Calculated properties

Crystal & Space group & Theory & Result \\
\hline
Cu$_5$NiCo$_2$ & I4/mmm, No. 139 & EAM (force field) & conventional cell volume (Z = 2) 184.1 Å³; volume per atom 11.51 Å³ \\
Au$_3$PO$_4$ & P$\bar{4}$3m, No. 215 & vdW-DF2 & conventional cell volume (Z = 1) 132.6 Å³ \\